MgIn8 (I4/mmm) by hybrid DFT (HSE06) → volume of the conventional unit cell 466.8 Å³, number of atoms in the cell 18, volume per atom 25.93 Å³